We ran PET-OMat-S (machine-learned potential) on TiMo2 [I4/mmm] and found that its formation energy is -0.15 eV atom⁻¹.